DFT-r2SCAN run on LiMn3S6 (space group C2/m, no. 12) finished: occupation n_3d per Mn atom = 5.2, mean energy of the filled manganese 3d states measured from the Fermi level = -3.93 eV, occupation n_3p per S atom = 4.7, mean energy of the filled sulfur 3p states measured from the Fermi level = -3.50 eV
r2SCAN+rVV10 run on Ni2CoTe3 (space group P2_1/m, no. 11) finished: occupation n_5p per Te atom = 4.3, mean energy of the filled tellurium 5p states measured from the Fermi level = -3.67 eV
r2SCAN+U run on CaFeTi(PO4)3 (space group R3c, no. 161) finished: occupation n_2p per O atom = 5.1, centre of gravity of the occupied O 2p states with respect to the top of the valence band = -3.02 eV
DFT-r2SCAN run on NiIr2Pd (space group R-3m, no. 166) finished: occupation n_3d per Ni atom = 8.7, mean energy of the filled nickel 3d states measured from the Fermi level = -2.16 eV, occupation n_5d per Ir atom = 7.9, mean energy of the filled iridium 5d states measured from the Fermi level = -3.49 eV, occupation n_4d per Pd atom = 9.2, mean energy of the filled palladium 4d states measured from the Fermi level = -3.23 eV
DFT-r2SCAN run on Sc2ZrInB (space group P4/mmm) finished: occupation n_3d per Sc atom = 1.7, mean energy of the filled scandium 3d states measured from the Fermi level = -1.38 eV, occupation n_4d per Zr atom = 2.9, mean energy of the filled zirconium 4d states measured from the Fermi level = -1.59 eV, occupation n_5s per In atom = 1.2, mean energy of the filled indium 5s states measured from the Fermi level = -5.37 eV
DFT-r2SCAN run on DyFe6Sn6 (space group Cmcm, no. 63) finished: occupation n_5d per Dy atom = 2.6, mean energy of the filled dysprosium 5d states measured from the Fermi level = -2.94 eV, occupation n_3d per Fe atom = 6.8, mean energy of the filled iron 3d states measured from the Fermi level = -2.88 eV, occupation n_5s per Sn atom = 1.4, mean energy of the filled tin 5s states measured from the Fermi level = -8.10 eV
r2SCAN+rVV10 run on KGaThBr6 (space group P-31c, no. 163) finished: occupation n_3p per K atom = 6.0, centre of gravity of the occupied K 3p states with respect to the top of the valence band = -12.63 eV, occupation n_4s per Ga atom = 2.0, centre of gravity of the occupied Ga 4s states with respect to the top of the valence band = -2.48 eV, occupation n_4p per Ga atom = 0.9, occupation n_6d per Th atom = 2.1
DFT-r2SCAN run on SrCo2Al3 (space group Cmcm, no. 63) finished: occupation n_3d per Co atom = 7.9, mean energy of the filled cobalt 3d states measured from the Fermi level = -2.22 eV, occupation n_3p per Al atom = 2.5, mean energy of the filled aluminum 3p states measured from the Fermi level = -2.96 eV